Calculations on MgSiAs2 (R-3m) with PET-MAD-S 1.6 (machine-learned potential) yield a cell volume V (hexagonal axes, 12 atoms) of 225.9 Å³.